First-principles data

1. Ni4Zn (space group I4/m), (110) surface, 11.7 Å film: PBEsol+DMFT electronic heat capacity coefficient γ 64.05 mJ/(mol K²)
2. tetragonal Sc5CuGa4 (space group P4/mmm, tetragonal): DFT-r2SCAN energy above hull 59 meV/atom, cohesive energy 4.11 eV/atom, states at Fermi level 0.56 per eV per atom, unenhanced Sommerfeld coefficient 13.1 mJ/(mol K²), density 5.14 g/cm³
3. Rh4NiPt5 (space group P3m1): PBEsol+DMFT electronic heat capacity coefficient γ 66.82 mJ/(mol K²)
4. orthorhombic Hf3Ni4As4 (space group Immm, orthorhombic), double counting: fixed, bands: pbesol, kelvin: 600: PBEsol+DMFT at 600 K with a fixed double counting magnetic ions' share of the states at the poorer edge of the gap by DMFT, taken as 0 if there is no gap or a wide band sets it 0.00 %, electronic heat capacity coefficient by DMFT 10.9 mJ/(mol K²)
5. Li2MnO2 (space group P-3m1): r2SCAN+U vibrational entropy (50 K) 2.5 J/(mol K), vibrational entropy (100 K) 14.5 J/(mol K), vibrational entropy (200 K) 48.5 J/(mol K), vibrational entropy (298 K) 82.0 J/(mol K), vibrational entropy (600 K) 156.0 J/(mol K), vibrational entropy (1000 K) 217.0 J/(mol K)
6. tetragonal Y2Ir3PdGa4 (space group P-4m2, tetragonal): DFT-r2SCAN energy above hull 21 meV/atom, cohesive energy 5.32 eV/atom, states at Fermi level 0.46 per eV per atom, unenhanced Sommerfeld coefficient 10.9 mJ/(mol K²), density 10.55 g/cm³, formation energy with spin-orbit coupling -0.806 eV/atom
7. triclinic MnTi5Se10 (space group P-1, triclinic): DFT-r2SCAN energy above hull 3 meV/atom, cohesive energy 4.53 eV/atom, states at Fermi level 0.36 per eV per atom, unenhanced Sommerfeld coefficient 13.6 mJ/(mol K²), density 5.16 g/cm³
8. orthorhombic MgNiGe (space group Pnma, orthorhombic): ab initio molecular dynamics (r2SCAN, at a learned potential's melting point) heat of fusion by ab initio dynamics 63.3 kJ/mol, change of volume on melting 8.4 %, volume of the crystal at the calculated melting point, by ab initio dynamics 15.94 Å³ per atom, density of the melt at the calculated melting point, by ab initio dynamics 4.99 g/cm³, mean diffusion coefficient of the melt's atoms at the calculated melting point, by ab initio dynamics 1.1 10⁻⁵ cm²/s, density of states at the Fermi level of the melt at the calculated melting point, by ab initio dynamics 0.44 per eV and atom
9. tetragonal TaNb2Mo5 (space group I4/mmm, tetragonal): DFT-r2SCAN energy above hull 20 meV/atom, cohesive energy 6.25 eV/atom, states at Fermi level 0.52 per eV per atom, unenhanced Sommerfeld coefficient 9.84 mJ/(mol K²), density 10.72 g/cm³, formation energy with spin-orbit coupling -0.130 eV/atom
10. Y2Rh2Si (space group C2/c): DFT-r2SCAN energy above hull 45 meV/atom, cohesive energy 5.75 eV/atom, states at Fermi level 0.65 per eV per atom, unenhanced Sommerfeld coefficient 7.70 mJ/(mol K²), density 7.03 g/cm³
11. ScCoRhSi2 (space group I-4m2): DFT-r2SCAN energy above hull 23 meV/atom, cohesive energy 5.59 eV/atom, states at Fermi level 0.45 per eV per atom, unenhanced Sommerfeld coefficient 5.35 mJ/(mol K²), density 6.04 g/cm³
12. orthorhombic La2Ni5Ga4 (space group Fmmm, orthorhombic): DFT-r2SCAN energy above hull 39 meV/atom, cohesive energy 4.36 eV/atom, states at Fermi level 0.64 per eV per atom, unenhanced Sommerfeld coefficient 16.5 mJ/(mol K²), density 7.64 g/cm³
13. YMgGaS4 (space group Imma): DFT-r2SCAN isochoric heat capacity (50 K) 33.6 J/(mol K), isochoric heat capacity (100 K) 88.9 J/(mol K), isochoric heat capacity (200 K) 142.1 J/(mol K), isochoric heat capacity (298 K) 158.2 J/(mol K), isochoric heat capacity (600 K) 170.1 J/(mol K), isochoric heat capacity (1000 K) 172.9 J/(mol K)
14. L10 NbIr: PBEsol+DMFT electronic heat capacity coefficient γ 4.154 mJ/(mol K²)
15. glassy Si0.5K0.3Zn0.2O1.35: r2SCAN+rVV10 (remark: a learned potential made the glass; the cells have voids) vibrational entropy at 300 K 2.42 k_B per atom, zero-point energy 82.8 meV/atom
16. monoclinic Ca3Cu2Ga4 (space group C2/m, monoclinic): DFT-r2SCAN energy above hull 18 meV/atom, cohesive energy 3.26 eV/atom, states at Fermi level 0.42 per eV per atom, unenhanced Sommerfeld coefficient 8.82 mJ/(mol K²), density 4.76 g/cm³